First-principles data

At the DFT-PBEsol level, PtAl<sub>5</sub> (space group P-3m1) (at the lattice parameters of NiAl<sub>5</sub>) shows a B<sub>0</sub> of 139 GPa.